{"formula": "tetragonal AgPS3", "sg": "P4_2/mnm", "xc": "r2SCAN+rVV10 shifted to the HSE06 gap", "refractive index extrapolated to infinite wavelength": 2.35, "high-frequency dielectric constant ε∞": 5.52, "index of refraction n for 589 nm light": 2.49, "static electronic birefringence": 0.216, "birefringence (λ = 589 nm)": 0.264, "direct optical absorption onset E_onset at 1 μm⁻¹ [eV]": 3.02}
{"formula": "1:2 ordered perovskite Ta2MgBa3O9", "case": "conduction electrons", "xc": "r2SCAN+SOC", "thermopower S with 1e+18 carriers/cm³ at 300 K [μV K⁻¹]": -476, "thermopower S with 1e+19 carriers/cm³ at 300 K [μV K⁻¹]": -284, "thermopower S with 1e+20 carriers/cm³ at 300 K [μV K⁻¹]": -130, "thermopower S with 1e+21 carriers/cm³ at 300 K [μV K⁻¹]": -74}
{"formula": "In0.8125Al0.1875As0.625P0.375/indium arsenide heterojunction (substrate: InP(001))", "xc": "HSE06+SOC", "conduction band discontinuity ΔEc (positive if higher in InAs) [eV]": -0.449, "valence band discontinuity ΔEv (positive if higher in In0.8125Al0.1875As0.625P0.375) [eV]": -0.341, "computed band gap of In0.8125Al0.1875As0.625P0.375 [eV]": 1.108, "computed band gap of InAs [eV]": 0.319}
{"formula": "tetragonal copper gallium sulfide (101) with a hexagonal cadmium sulfide (11-20) overlayer", "xc": "r2SCAN+rVV10", "work of separation W_sep [J/m2]": 0.605, "closest atomic contact across the interface [angstrom]": 2.34, "interface dipole (ID) [eV]": -0.312}
{"formula": "cubic vanadium nitride (100) with a hexagonal terbium(10-10) overlayer", "xc": "r2SCAN+rVV10", "work of separation W_sep [J/m2]": 2.75, "closest atomic contact across the interface [angstrom]": 2.24, "work function of Tb minus that of VN [eV]": -0.39}
{"formula": "triclinic Pd5CoSi2", "sg": "P-1", "case": "(11-1) face", "xc": "r²SCAN", "γ_surf [J/m2]": 1.55}
{"formula": "monoclinic TiMgCsI6", "sg": "C2", "xc": "HSE", "maximum magnitude of the atomic-sphere moment μ(Ti) [Bohr magnetons]": 0.93}
{"formula": "monoclinic ordered Hf0.5Ti0.5SeTe", "sg": "P2/m", "xc": "rVV10", "electronic density of states near the Fermi level (within about 0.2 eV) [states/eV per atom]": 0.314}